DFT results

r2SCAN+rVV10 predicts that C11H15N3O3 [P-1] has a N 2p PDOS per atom integrated over occupied states of 3.3 and a nitrogen 2p band centre (filled states only, valence band top at zero) of -4.46 eV.
r2SCAN meta-GGA predicts that TmRhIn [P-62m] has an In 5p PDOS per atom integrated over occupied states of 2.1 and an occupied In 5p band center relative to the Fermi level of -2.77 eV.
r2SCAN meta-GGA gives BaAuIn [P-6m2] an In 5p PDOS per atom integrated over occupied states of 2.6 and an occupied In 5p band center relative to the Fermi level of -1.82 eV.
r2SCAN+rVV10 predicts that C10H4F2I2N2 [C2/c] has a C 2p PDOS per atom integrated over occupied states of 2.6, a carbon 2p band centre (filled states only, valence band top at zero) of -5.04 eV, a H 1s PDOS per atom integrated over occupied states of 0.7, a hydrogen 1s band centre (filled states only, valence band top at zero) of -5.86 eV, a N 2p PDOS per atom integrated over occupied states of 3.6 and a nitrogen 2p band centre (filled states only, valence band top at zero) of -3.80 eV.
r2SCAN meta-GGA predicts that TaCo6Ga5 [Cmmm] has a Ta 5d PDOS per atom integrated over occupied states of 4.1, an occupied Ta 5d band center relative to the Fermi level of -3.56 eV, a Co 3d PDOS per atom integrated over occupied states of 7.9, an occupied Co 3d band center relative to the Fermi level of -2.26 eV, a Ga 4s PDOS per atom integrated over occupied states of 1.1 and an occupied Ga 4s band center relative to the Fermi level of -7.92 eV.
r2SCAN meta-GGA predicts that V4Ge2N [Pbam] has a V 3d PDOS per atom integrated over occupied states of 3.9, an occupied V 3d band center relative to the Fermi level of -2.07 eV, a Ge 4s PDOS per atom integrated over occupied states of 1.4, an occupied Ge 4s band center relative to the Fermi level of -9.52 eV, a Ge 4p PDOS per atom integrated over occupied states of 3.0 and an occupied Ge 4p band center relative to the Fermi level of -3.77 eV.
r2SCAN meta-GGA predicts that CaNi2GeSi [I4mm] has a Ni 3d PDOS per atom integrated over occupied states of 8.9, an occupied Ni 3d band center relative to the Fermi level of -2.24 eV, a Ge 4s PDOS per atom integrated over occupied states of 1.5, an occupied Ge 4s band center relative to the Fermi level of -9.14 eV, a Ge 4p PDOS per atom integrated over occupied states of 3.4 and an occupied Ge 4p band center relative to the Fermi level of -3.33 eV.
r2SCAN meta-GGA gives Ba2CdPoO6 [Fm-3m] a Ba 5p PDOS per atom integrated over occupied states of 5.9, a barium 5p band centre (filled states only, valence band top at zero) of -10.75 eV, a Cd 4d PDOS per atom integrated over occupied states of 9.9, a cadmium 4d band centre (filled states only, valence band top at zero) of -6.32 eV, a Po 6p PDOS per atom integrated over occupied states of 1.3 and a polonium 6p band centre (filled states only, valence band top at zero) of -4.41 eV.